Calculated properties

formula & theory & remark & interface separation energy [J/m²] & adhesion work (no more than twice the surface energy of the metal) [J/m²] & contact angle [°] \\
\hline
AgMg(110) on Sr-ended SrHfO3(101) (orthorhombic perovskite structure) & r2SCAN+rVV10 & this method failed a lab check: a work of adhesion's change between two substrates & 0.820 & 0.821 & 104 \\